| Compound | Space group | System | experiment | Method | Remark | Result |
|---|---|---|---|---|---|---|
| BaPoO3 | P63mc | - | - | r2SCAN | - | density ρ 4.97 g/cm^3; formation energy with respect to competing phases 174 meV/atom; E_coh 4.32 eV per atom |
| LuScS3 | Pnma | - | - | r2SCAN | - | density ρ 5.06 g/cm^3; formation energy with respect to competing phases 38 meV/atom; E_coh 5.67 eV per atom |
| ordered SrTe0.5S0.5 | P4/mmm | - | - | PBEsol | - | density ρ 4.380 g/cm^3; average distance from each atom to its closest neighbor 3.165 Å; average bond length from S to its 6 closest atoms 3.166 Å; average bond length from Te to its 6 closest atoms 3.166 Å |
| Li5N2H2Br | I4/mmm | - | - | r2SCAN | - | density ρ 2.08 g/cm^3; formation energy with respect to competing phases 47 meV/atom; E_coh 3.11 eV per atom |
| rock-salt MnN | - | - | - | r2SCAN+rVV10 | - | density ρ 6.29 g/cm^3; E_coh 4.79 eV per atom; density of states at the Fermi energy 0.302 per eV per atom |
| K4P2O7 | C2 | - | K4P2O7 (phase not stated): density 2.33 g/cm³ | r2SCAN | - | density ρ 2.44 g/cm^3; E_coh 4.69 eV per atom |
| MoNiP | P-62m | - | density 8.26 g/cm³ (ordered Fe2P (C22) type, measured density) | r2SCAN | - | density ρ 8.47 g/cm^3; formation energy with respect to competing phases -46 meV/atom; E_coh 5.14 eV per atom; density of states at the Fermi energy 0.79 per eV per atom |
| K2Te7 | P-1 | without spin polarization | - | r2SCAN+rVV10 | - | density ρ 5.05 g/cm^3; E_coh 2.61 eV per atom |
| ThIrC | P4_2/mmc | - | - | r2SCAN | - | density ρ 13.20 g/cm^3; formation energy with respect to competing phases 96 meV/atom; E_coh 7.52 eV per atom; density of states at the Fermi energy 0.35 per eV per atom |
| KNbO2(OH)2 | Ama2 | - | - | r2SCAN | - | density ρ 3.76 g/cm^3; formation energy with respect to competing phases 30 meV/atom; E_coh 5.01 eV per atom |
| SrBi3 | Pm-3m | - | - | PBEsol | doubtful | density ρ 9.566 g/cm^3 |
| GdPt2Ge2 | P2_1/c | - | - | r2SCAN | - | density ρ 12.34 g/cm^3; E_coh 5.58 eV per atom; density of states at the Fermi energy 0.35 per eV per atom |